- trigonal Ta2GeSn (No. 156): PBE cell volume (4 atoms) 88.22 Å³, volume per atom 22.05 Å³
- KS3Br (R3m): SevenNet-l3i5 (machine-learned potential) cell volume (hexagonal axes) 501.3 Å³, number of atoms in the cell 15